DFT results

When Ni2As [Cmc21] is calculated with r2SCAN meta-GGA, the states at the Fermi level is 0.34 per eV per atom.